First-principles data

| compound | space group | case | theory | remark | result |
|---|---|---|---|---|---|
| Ba2CoPO6 | Fm-3m | same cell size and shape as Sr2CoPO6 | r2SCAN meta-GGA | doubtful: the run may have ended in a false, metastable or unconverged electronic or spin state | density of states within about 0.2 eV of the Fermi level 0.393 states/eV per atom |
| Hf3Ni2Pt2As4 | Pm | - | r2SCAN meta-GGA | - | volume 17.0 Å³ per atom |
| Y2Pt4Al3Ge | P-4m2 | - | r2SCAN meta-GGA | - | plasma frequency 3.84 eV; rms Fermi velocity 5.77 ×10⁵ m/s; resistivity times mean free path 19.6 ×10⁻¹⁶ Ω m²; lowest plasma frequency 2.14 eV; highest plasma frequency 4.45 eV; resistivity times mean free path along best axis 14.4 ×10⁻¹⁶ Ω m² |
| PtIn7GeO8 | F-43m | - | r2SCAN meta-GGA | - | elastic constant (C11) 224 GPa; elastic constant (C12) 75.5 GPa; elastic constant (C44) 42.4 GPa |